DFT results

[DFT-r2SCAN] NaRh2H2 (space group I4/mmm): density = 7.25 g/cc, cohesive energy of the solid = 3.31 eV per atom, DOS at E_F = 0.394 per eV per atom
[DFT-r2SCAN] Ag2Al (space group Pnma): density = 8.14 g/cc, energy relative to competing phases = 7 meV atom⁻¹, cohesive energy of the solid = 3.16 eV per atom, DOS at E_F = 0.27 per eV per atom [expt.: Ag2Al (Mg type (hP2), P63/mmc): density = 8.12 g/cm³]